DFT results

| Compound | Space group | Functional | Result |
|---|---|---|---|
| NbNiB<sub>3</sub> | Cmcm, No. 63 | DFT-r2SCAN | average Nb Bader charge 1.47 e; average Ni Bader charge 0.25 e; average B Bader charge -0.57 e |
| Cs2TlInI4 | P2/m | r²SCAN+rVV10 | average Cs Bader charge 0.80 e; average Tl Bader charge 0.61 e; average In Bader charge 0.64 e; average I Bader charge -0.71 e |
| Th3N4 | R-3m | DFT-r2SCAN | average Th Bader charge 2.39 e; average N Bader charge -1.79 e |
| Sc6Ga2CO | Fm-3m | DFT-r2SCAN | average Sc Bader charge 1.45 e; average Ga Bader charge -2.35 e; average C Bader charge -2.42 e; average O Bader charge -1.59 e |
| WPd<sub>6</sub>Cu<sub>5</sub> | Cmmm, No. 65 | DFT-r2SCAN | average W Bader charge 1.15 e; average Pd Bader charge -0.35 e; average Cu Bader charge 0.19 e |
| Li<sub>2</sub>Si<sub>3</sub>O<sub>7</sub> | Pbcm, No. 57 | DFT-r2SCAN | average Li Bader charge 0.90 e; average Si Bader charge 3.35 e; average O Bader charge -1.69 e |
| Ti<sub>2</sub>Nb<sub>3</sub>Al<sub>3</sub> | Pmmm, No. 47 | DFT-r2SCAN | average Ti Bader charge 0.98 e; average Nb Bader charge -0.23 e; average Al Bader charge -0.42 e |
| ZrTi<sub>2</sub>Ga<sub>2</sub> | P4/mbm, No. 127 | DFT-r2SCAN | average Zr Bader charge 0.74 e; average Ti Bader charge 1.01 e; average Ga Bader charge -1.38 e |
| Na<sub>4</sub>PbSi<sub>2</sub>Se<sub>6</sub> | C2, No. 5 | r²SCAN+rVV10 | average Na Bader charge 0.86 e; average Pb Bader charge 0.98 e; average Si Bader charge 1.68 e; average Se Bader charge -1.30 e |
| C<sub>13</sub>H<sub>16</sub>N<sub>2</sub>O<sub>4</sub> | P-1, No. 2 | r²SCAN+rVV10 | average C Bader charge 0.33 e; average H Bader charge 0.21 e; average O Bader charge -1.25 e; average N Bader charge -1.31 e |
| Y<sub>2</sub>ZrSi<sub>2</sub> | P4/mbm, No. 127 | DFT-r2SCAN | average Y Bader charge 1.51 e; average Zr Bader charge 0.54 e; average Si Bader charge -1.78 e |
| Er<sub>2</sub>Mn<sub>2</sub>O<sub>7</sub> pyrochlore | - | r²SCAN+U | average Er Bader charge 2.22 e; average Mn Bader charge 2.04 e; average O Bader charge -1.22 e |
| Y<sub>2</sub>Cu<sub>3</sub>Ga | Fmmm, No. 69 | DFT-r2SCAN | average Y Bader charge 1.70 e; average Cu Bader charge -0.84 e; average Ga Bader charge -0.89 e |
| YScGa<sub>6</sub> | P4/mmm, No. 123 | DFT-r2SCAN | average Y Bader charge 1.46 e; average Sc Bader charge 1.41 e; average Ga Bader charge -0.48 e |
| TlAg<sub>2</sub>NiF<sub>8</sub> | P2/m, No. 10 | r²SCAN+U | average Tl Bader charge 1.91 e; average Ag Bader charge 1.07 e; average Ni Bader charge 1.52 e; average F Bader charge -0.70 e |
| La<sub>5</sub>Ir<sub>2</sub>Sn<sub>2</sub> | Cmce, No. 64 | DFT-r2SCAN | average La Bader charge 1.32 e; average Ir Bader charge -1.86 e; average Sn Bader charge -1.43 e |
| Ca<sub>4</sub>Al<sub>3</sub>Si | Pmm2, No. 25 | DFT-r2SCAN | average Ca Bader charge 1.34 e; average Al Bader charge -0.99 e; average Si Bader charge -2.39 e |
| PbDyCuSe3 | Pnma | DFT-r2SCAN | average Pb Bader charge 1.07 e; average Dy Bader charge 1.86 e; average Cu Bader charge 0.30 e; average Se Bader charge -1.07 e |
| FrAuI<sub>3</sub> | I4/mmm, No. 139 | r²SCAN+rVV10 | average Fr Bader charge 0.85 e; average Au Bader charge 0.06 e; average I Bader charge -0.30 e |
| Rb2HgPaCl6 | R3 | r²SCAN+rVV10 | average Rb Bader charge 0.88 e; average Hg Bader charge 0.02 e; average Pa Bader charge 2.49 e; average Cl Bader charge -0.71 e |
| EuFeP2O7 | P-1 | r²SCAN+U | average Eu Bader charge 1.71 e; average Fe Bader charge 1.53 e; average P Bader charge 3.87 e; average O Bader charge -1.57 e |
| ScIrGa<sub>3</sub> | Pm-3m, No. 221 | DFT-r2SCAN | average Sc Bader charge 1.51 e; average Ir Bader charge -1.59 e; average Ga Bader charge 0.03 e |
| RbNpS2 | R-3m | r²SCAN+rVV10 | average Rb Bader charge 0.79 e; average Np Bader charge 1.88 e; average S Bader charge -1.34 e |
| BaMgIn<sub>2</sub>Al | I-4m2, No. 119 | DFT-r2SCAN | average Ba Bader charge 1.21 e; average Mg Bader charge 1.39 e; average In Bader charge -1.37 e; average Al Bader charge 0.14 e |
| Nb<sub>3</sub>SeI<sub>6</sub>Cl | P3m1, No. 156 | r²SCAN+rVV10 | average Nb Bader charge 1.35 e; average Se Bader charge -0.76 e; average I Bader charge -0.43 e; average Cl Bader charge -0.71 e |
| Ca3As2F | C2/c | DFT-r2SCAN | average Ca Bader charge 1.46 e; average As Bader charge -1.75 e; average F Bader charge -0.88 e |
| Au6In2Ga | P-3m1 | DFT-r2SCAN | average Au Bader charge -0.41 e; average In Bader charge 0.83 e; average Ga Bader charge 0.77 e |
| TmTe2 | P4/nmm | r²SCAN+rVV10 | average Tm Bader charge 1.77 e; average Te Bader charge -0.89 e |
| C<sub>2</sub>H<sub>24</sub>Co<sub>2</sub>N<sub>22</sub>O<sub>8</sub> | P-1, No. 2 | r²SCAN+rVV10 | average Co Bader charge 1.29 e; average C Bader charge 1.47 e; average O Bader charge -0.57 e; average N Bader charge -0.53 e; average H Bader charge 0.45 e |
| CaAgSi2 | Cmcm | DFT-r2SCAN | average Ca Bader charge 1.40 e; average Ag Bader charge -0.36 e; average Si Bader charge -0.52 e |
| Ni<sub>5</sub>Pt<sub>7</sub> | Cmmm, No. 65 | DFT-r2SCAN | average Ni Bader charge 0.41 e; average Pt Bader charge -0.29 e |
| CaMn<sub>3</sub>(P<sub>2</sub>O<sub>7</sub>)<sub>2</sub> | P2<sub>1</sub>/c, No. 14 | r²SCAN+U | average Ca Bader charge 1.71 e; average Mn Bader charge 1.61 e; average P Bader charge 3.88 e; average O Bader charge -1.58 e |